Simulation summary

Ca2Ge2TeSe3 in Pm by HSE06 (remark: doubtful: it includes the strain energy of another functional's geometry) → enthalpy of mixing ΔH_mix from the R-3m end members CaGeTe2 and CaGeSe2 13.07 meV atom⁻¹
TiPt2Ga in P63/mmc by HSEsol → volume per atom 15.6 A^3/atom
monoclinic NiZnF5 in C2/c by r2SCAN+U shifted to the HSE06 gap → refractive index in the long-wavelength limit 1.76, high-frequency dielectric constant ε_∞ 3.08, refractive index at 589 nm 1.84, zero-frequency electronic birefringence Δn(0) 0.372, birefringence at 589 nm 0.479, Abbe number (ν_d) 11
cubic Mn2ZnS4 in Fd-3m by r2SCAN → local magnetic moment on Mn 3.83 Bohr magnetons, local magnetic moment on S -0.06 Bohr magnetons